| formula | symmetry | theory | lowest zone-centre optic mode frequency (negative when imaginary) [1/cm] |
|---|---|---|---|
| SiSbTe3 | #11 | rVV10 | 30.80 |